Simulation summary

MnFeCo$_4$Ni$_2$ [P3m1]; PET-OMat-S (machine-learned potential); volume of the unit cell (Z = 1) 87.25 Å³; volume per atom 10.91 Å³
Sc$_3$AlO$_6$ [Cm]; PBE; unit cell volume (Z = 2) 249.0 Å³; volume per atom 12.45 Å³
CuRu4 [C2/m]; PET-OMAD-S (machine-learned potential); unit cell volume (Z = 2) 130.7 Å³; volume per atom 13.07 Å³
Y$_2$Ir$_3$Si [R$\bar{3}$m]; r2SCAN; unit-cell volume (hexagonal axes) 312.1 Å³; number of formula units Z 3
Mn$_2$ZnGa [P4/mmm]; PET-OMat-S (machine-learned potential); cell volume 54.02 Å³; number of formula units Z 1
Sc$_7$Ga$_2$Te$_2$ [Imm2]; PBEsol; conventional cell volume (Z = 2) 483.3 Å³
ordered Sn$_{0.5}$Ge$_{0.5}$O$_2$ [Cmmm]; r2SCAN+rVV10; cell volume (12 atoms) 127.2 Å³
β-titanium tribromide [P6$_3$/mcm]; r2SCAN+rVV10; volume of the conventional unit cell 225.9 Å³; number of atoms in the cell 8; volume per atom 28.24 Å³